* Ir3Cu2 [R-3m], (10-11)-oriented surface, 6.9 Å thick layer: GGA-PBEsol near-Fermi-level density of states (DOS, window half-width ≈ 0.2 eV) 1.118 states/eV per atom